γ''-NbNi3 (I4/mmm), 600 K / r²SCAN / cubic force at classical thermal amplitudes (% of harmonic) 19 / 4ph percentage of the scattering rate of heat-carrying modes 25 / wave-like tunneling share of κL in percent 3
Ba2Sc2O5 (barium scandium oxide) (Pbam), 600 K / r²SCAN / cubic force at classical thermal amplitudes (% of harmonic) 22 / 4ph percentage of the scattering rate of heat-carrying modes 10 / wave-like tunneling share of κL in percent 26
PdSi4P4 (P1), 600 K / r²SCAN / cubic force at classical thermal amplitudes (% of harmonic) 22 / 4ph percentage of the scattering rate of heat-carrying modes 7 / wave-like tunneling share of κL in percent 3
ε-vanadium oxyphosphate (Cc), 600 K / r²SCAN / cubic force at classical thermal amplitudes (% of harmonic) 19 / 4ph percentage of the scattering rate of heat-carrying modes 23 / wave-like tunneling share of κL in percent 24
Ca2ZnMoO6 (calcium zinc molybdenum oxide) (P2_1/c), 300 K / r²SCAN / cubic force at classical thermal amplitudes (% of harmonic) 16 / 4ph percentage of the scattering rate of heat-carrying modes 10 / wave-like tunneling share of κL in percent 19
BiCoIrO6 (bismuth cobalt iridium oxide) (P4_2nm), 300 K / r2SCAN+U / cubic force at classical thermal amplitudes (% of harmonic) 14 / 4ph percentage of the scattering rate of heat-carrying modes 4 / wave-like tunneling share of κL in percent 2
alpha-Sn (Fd-3m), at 300 K / r²SCAN / cubic force at classical thermal amplitudes (% of harmonic) 18 / 4ph percentage of the scattering rate of heat-carrying modes 19 / wave-like tunneling share of κL in percent 1
Ca2BrClF2 (P4mm), 600 K / r2SCAN+rVV10 / cubic force at classical thermal amplitudes (% of harmonic) 24 / 4ph percentage of the scattering rate of heat-carrying modes 15 / wave-like tunneling share of κL in percent 17
AgCuZnSnSe4 (I-4), at 300 K / r2SCAN+rVV10 / cubic force at classical thermal amplitudes (% of harmonic) 23 / 4ph percentage of the scattering rate of heat-carrying modes 29 / wave-like tunneling share of κL in percent 6
MgIn2VO6 (magnesium indium vanadium oxide) (P1), 300 K / r2SCAN+U / cubic force at classical thermal amplitudes (% of harmonic) 16 / 4ph percentage of the scattering rate of heat-carrying modes 5 / wave-like tunneling share of κL in percent 5
GdV(PO4)2 (C2), 300 K / r2SCAN+U / cubic force at classical thermal amplitudes (% of harmonic) 13 / 4ph percentage of the scattering rate of heat-carrying modes 7 / wave-like tunneling share of κL in percent 9
chalcopyrite NaPN2 (I-42d), 300 K / r²SCAN / cubic force at classical thermal amplitudes (% of harmonic) 12 / 4ph percentage of the scattering rate of heat-carrying modes 9 / wave-like tunneling share of κL in percent 2
SrGe2P2 (P4_2mc), 300 K / r²SCAN / cubic force at classical thermal amplitudes (% of harmonic) 18 / 4ph percentage of the scattering rate of heat-carrying modes 12 / wave-like tunneling share of κL in percent 16
Ba3Cu3Sc4O12 (barium copper scandium oxide) (I4/mcm), 300 K / r²SCAN / cubic force at classical thermal amplitudes (% of harmonic) 16 / 4ph percentage of the scattering rate of heat-carrying modes 13 / wave-like tunneling share of κL in percent 25
lithium magnesium nitride (Pnma), 600 K / r²SCAN / cubic force at classical thermal amplitudes (% of harmonic) 21 / 4ph percentage of the scattering rate of heat-carrying modes 16 / wave-like tunneling share of κL in percent 21
GaMoO3 (gallium molybdenum oxide) (C2/c), 300 K / r2SCAN+U / cubic force at classical thermal amplitudes (% of harmonic) 16 / 4ph percentage of the scattering rate of heat-carrying modes 10 / wave-like tunneling share of κL in percent 3
Ca2Cu2ZrS5 (calcium copper zirconium sulfide) (C2/m), 300 K / r²SCAN / cubic force at classical thermal amplitudes (% of harmonic) 22 / 4ph percentage of the scattering rate of heat-carrying modes 13 / wave-like tunneling share of κL in percent 16
Ga(SO4)F (P-1), 600 K / r²SCAN / cubic force at classical thermal amplitudes (% of harmonic) 18 / 4ph percentage of the scattering rate of heat-carrying modes 36 / wave-like tunneling share of κL in percent 23
MnTiO3 (Cmcm), at 300 K / r2SCAN+U / cubic force at classical thermal amplitudes (% of harmonic) 15 / 4ph percentage of the scattering rate of heat-carrying modes 23 / wave-like tunneling share of κL in percent 6
AgGe2As3 (Cc), 300 K / r²SCAN / cubic force at classical thermal amplitudes (% of harmonic) 18 / 4ph percentage of the scattering rate of heat-carrying modes 12
Ho2CuB4O10 (P2_1/c), 600 K / r²SCAN / cubic force at classical thermal amplitudes (% of harmonic) 16 / 4ph percentage of the scattering rate of heat-carrying modes 9 / wave-like tunneling share of κL in percent 23
InSiTe3 (C2/m), 300 K / r2SCAN+rVV10 / cubic force at classical thermal amplitudes (% of harmonic) 18 / 4ph percentage of the scattering rate of heat-carrying modes 6 / wave-like tunneling share of κL in percent 4
RbLiCe2S4 (rubidium lithium cerium sulfide) (Cmcm), 300 K / r2SCAN+rVV10 / cubic force at classical thermal amplitudes (% of harmonic) 19 / 4ph percentage of the scattering rate of heat-carrying modes 12 / wave-like tunneling share of κL in percent 5
GdBi2AuO6 (gadolinium bismuth gold oxide) (P2/m), 600 K / r²SCAN / cubic force at classical thermal amplitudes (% of harmonic) 22 / 4ph percentage of the scattering rate of heat-carrying modes 12 / wave-like tunneling share of κL in percent 17